Simulation summary

When La3O4 (lanthanum oxide) (#12) is calculated with r²SCAN, the unit cell volume is 2524 Å³ and the number of atoms in the cell is 140.
We ran MACE-MPA-0 (machine-learned potential) on Hg2SiSe2S2 (P1) and found that its unit cell volume (Z = 1) is 183.2 Å³.